{"formula": "RbAgTe", "sg": "#51", "xc": "r2SCAN+rVV10 shifted to the HSE06 gap", "computed optical absorption onset relative to Eg [eV]": 0.65, "threshold energy for direct absorption of 10 per micrometer [eV]": 2.76, "α_dir(589 nm) [per μm]": 0.017, "ideal solar cell efficiency η (thickness L = 0.5 μm, direct absorption) [%]": 8.4}
{"formula": "Ta5NbC4", "sg": "C2/m", "xc": "DFT-r2SCAN", "interband ε2 at 3 eV": 17, "interband ε2 at 5 eV": 11}
{"formula": "stannite Cu2HgGeS4", "xc": "DFT-r2SCAN", "average high-frequency dielectric constant ε∞": 10.54}
{"formula": "AgNi2AsO6", "sg": "#146", "xc": "r2SCAN+U", "separation of the two highest valence bands in the VBM spin channel [eV]": 0.00}
{"formula": "CH10BN3", "sg": "#141", "xc": "r2SCAN+rVV10 shifted to the HSE06 gap", "refractive index extrapolated to infinite wavelength": 1.56, "electronic dielectric constant": 2.44, "n at 589 nm": 1.58, "static electronic birefringence": 0.074, "optical anisotropy Δn (589 nm)": 0.079, "Abbe's number": 48}
{"formula": "Y4PdNi2Zn", "sg": "#166", "xc": "HISS+SOC", "DOS near EF (about ±0.2 eV) [states/eV per atom]": 0.577}
{"formula": "BaTb2S4", "sg": "#62", "case": "interstitial sulfur", "xc": "r2SCAN+rVV10 with HSE06 band edges", "remark": "further charges may be stable", "ZPL energy for hole capture by the -2 charge state [eV]": 2.03, "structural relaxation energy after a defect of charge -2 captures a hole [eV]": 0.88, "average phonon energy ⟨ħω⟩ for hole trapping at a defect of charge -2 [meV]": 27, "lower limit of the Huang-Rhys parameter for hole capture at q = -2": 32.4, "classical energy barrier for hole capture by multiphonon emission at charge -2 [eV]": 0.38, "PL peak position for radiative hole capture by the -2 charge state [eV]": 1.15}
{"formula": "LiSnS2", "sg": "#166", "xc": "DFT-r2SCAN", "σ_abs/V for a small spherical nanoparticle in water at λ = 400–700 nm [μm²/μm³]": 3.5, "σ_abs/V for a small spherical nanoparticle in water at λ = 700–1350 nm [μm²/μm³]": 13}
{"formula": "Cu2ScO4", "sg": "#15", "case": "at T = 600 K", "xc": "DFT-r2SCAN", "phonon thermal conductivity in the a direction inside one 100 nm grain [W/(m K)]": 5.3, "intragrain lattice thermal conductivity along b for a grain size of 100 nm [W/(m K)]": 4.7, "lattice thermal conductivity along the c axis within a single 100 nm grain [W/(m K)]": 5.4}
{"formula": "rock-salt lead monotelluride", "sg": "#225", "case": "thallium substitutional on lead, in the growth regime where the defect forms most readily", "xc": "r2SCAN+rVV10 with HSE06 band edges", "remark": "further charges may be stable", "defect formation energy at the valence band maximum (q = +1) [eV]": 0.55, "defect formation energy at the valence band maximum (q = -1) [eV]": 0.40}
{"formula": "Na2SnSiO4(CO3)", "sg": "#11", "xc": "DFT-r2SCAN", "formation energy relative to the convex hull [meV atom⁻¹]": 26, "cohesive energy [eV/atom]": 5.27, "ρ [g cm⁻³]": 3.34, "formation energy E_f calculated with spin–orbit coupling (SOC) [eV/atom]": -2.133}
{"formula": "YCuSe2", "sg": "C2/m", "xc": "DFT-r2SCAN", "electron effective mass for density of states calculations [mₑ]": 2.4, "conduction-band effective DOS at 300 K [cm⁻³]": 9.5e+19, "ΔE to next CB [eV]": 0.16, "effective hole mass [mₑ]": 0.85, "hole density-of-states effective mass [mₑ]": 1.0, "NV (300 K) [cm⁻³]": 2.5e+19}
{"formula": "CaPdPb", "sg": "P-62m", "xc": "DFT-r2SCAN", "remark": "metallic, and in good metals electrons carry most of the heat", "electronic heat conductivity λe at 300 K by the Wiedemann–Franz–Lorenz law [W/(m K)]": 18, "Pugh's ratio B/G": 2.50, "longitudinal wave speed cL [km s⁻¹]": 3.43, "shear wave velocity [km s⁻¹]": 1.75, "average elastic wave velocity vm [km s⁻¹]": 1.96, "characteristic Debye temperature Θ [K]": 205, "minimum lattice thermal conductivity [W/(m K)]": 0.47}
{"formula": "lithium caesium sulphate", "sg": "#62", "xc": "DFT-r2SCAN", "average partial charge on cesium by Bader partitioning [e]": 0.91, "average partial charge on lithium by Bader partitioning [e]": 0.91, "average partial charge on sulfur by Bader partitioning [e]": 4.10, "average partial charge on oxygen by Bader partitioning [e]": -1.48}
{"formula": "Sr2Al2O5", "sg": "#46", "xc": "DFT-r2SCAN", "ρ [g cm⁻³]": 4.59, "ΔE vs. competing phases [meV atom⁻¹]": 52, "cohesive energy [eV/atom]": 5.99}
{"formula": "Ca2In8Al", "sg": "#123", "xc": "DFT-r2SCAN", "stiffness coefficient c11 [GPa]": 65.1, "stiffness coefficient c12 [GPa]": 27.4, "stiffness coefficient c13 [GPa]": 37.6, "stiffness coefficient c33 [GPa]": 56.7, "stiffness coefficient c44 [GPa]": 14.3, "stiffness coefficient c66 [GPa]": 15.6}